At the PET-MAD-S 1.6 (machine-learned potential) level, ordered MgS0.5Te0.5 [P3m1, No. 156] shows an average volume per atom of 27.8 Å³/atom.